Calculated properties

According to r²SCAN, Fe₃CoAlSi₃ (R3) has a magnetic moment of 4.13 μB/formula unit.
According to GGA-PBEsol, EuNiCu2 (R3m) (remark: another spin order may be lower) has a total spin moment of 6.94 μB per formula unit.
According to r²SCAN, CoPd₃ (P4/mmm) has a net magnetic moment of 3.0 μB/formula unit.
At the r2SCAN+D4 level, YCl₃ (C2/m) shows a total magnetic moment per formula unit of 0.00 μB.